DFT results

Q: What does DFT (r2SCAN) give for Mg2Hf (I4/mmm)?
A: The E above hull is 82 meV per atom, the atomisation energy per atom is 3.18 eV atom⁻¹, the density of states at the Fermi level is 0.43 per eV per atom, the bare linear specific-heat coefficient γb is 3.03 mJ/(mol K²), the theoretical density is 5.79 g/cm3 and the formation energy with SOC is 0.080 eV atom⁻¹.

Q: What does DFT (r2SCAN) give for Li2PaPt2 (R-3m)?
A: The E above hull is 0.0 meV per atom, the atomisation energy per atom is 4.96 eV atom⁻¹, the density of states at the Fermi level is 0.66 per eV per atom, the bare linear specific-heat coefficient γb is 7.80 mJ/(mol K²), the theoretical density is 12.24 g/cm3 and the formation energy with SOC is -0.786 eV atom⁻¹.

Q: What does DFT (r2SCAN) give for amorphous Ni50Zr50 (remark: a learned potential made the glass)?
A: The vibrational entropy S_vib at room temperature is 4.33 k_B per atom and the zero-point vibrational energy is 28.2 meV per atom.

Task: estimate the DFT (r2SCAN) result for Th3Ni4Si4 (Immm).
Answer: E above hull 0.0 meV per atom, atomisation energy per atom 5.87 eV atom⁻¹, density of states at the Fermi level 0.60 per eV per atom, bare linear specific-heat coefficient γb 15.5 mJ/(mol K²), theoretical density 8.89 g/cm3 and formation energy with SOC -0.873 eV atom⁻¹